r²SCANh predicts that Ga3Ir in P42/n has a volume of the conventional unit cell (32 atoms) of 544.0 Å³ and a volume per atom of 17.00 Å³.
DFT (PBEsol) gives Ru4IrCu3Al8 in Amm2 a volume of the conventional unit cell of 419.8 Å³ and a number of formula units Z of 2.
DFT (PBEsol) predicts that cubic perovskite CdCsF3 in Pm-3m has a volume of the conventional unit cell of 88.99 Å³ and a number of atoms in the cell of 5.
MACE-MPA-0 (machine-learned potential) gives SrPdF4 in I4/mcm a volume of the conventional unit cell of 381.1 Å³ and a number of formula units Z of 4.
vdW-DF3-opt1 gives CH2N4 in P1 a volume of the conventional unit cell (Z = 1) of 69.32 Å³ and a volume per atom of 9.903 Å³.
r2SCAN meta-GGA gives Ni2Rh3Ca2B4 in Fmmm a volume of the conventional unit cell of 562.7 Å³ and a number of formula units Z of 4.
r²SCAN+rVV10 predicts that CuNbF8 in C2/m has a volume of the conventional unit cell of 571.2 Å³ and a number of atoms in the cell of 40.
DFT-LDA predicts that Cu3SbTe4 in P-43m has a volume of the conventional unit cell of 184.1 Å³ and a number of formula units Z of 1.